Simulation summary

With DFT-r2SCAN, we obtain for the (111) facet of orthorhombic CMn₂ [#58] a surface formation energy of 2.1 J/m2.

With r2SCAN+rVV10, we obtain for monoclinic Ni₂Se₂TaTe [#11] a Ni 3d PDOS per atom integrated over occupied states of 8.8, an occupied Ni 3d band center relative to the Fermi level of -1.94 eV, a Ta 5d PDOS per atom integrated over occupied states of 4.0, an occupied Ta 5d band center relative to the Fermi level of -3.22 eV, a Te 5s PDOS per atom integrated over occupied states of 1.8 and an occupied Te 5s band center relative to the Fermi level of -11.69 eV.

With r2SCAN+rVV10, we obtain for the La₂SiO₅(100) (X1 oxyorthosilicate structure)/Cu(111) interface (remark: this method failed a lab check: a work of adhesion's change between two substrates) a work of separation W_sep of 0.910 J/m2, a work of adhesion (limited to the metal's work of cohesion) of 0.907 J/m2 and a contact angle (CA) of 121 deg.

With DFT-r2SCAN, we obtain for tetragonal Ge₂SiSr₅ [#140] a D(EF) of 0.27 per eV per atom.